Calculated properties

Zr₆FeGa₂ (#189)
functional: r²SCAN
Curie Weiss temperature: 210 K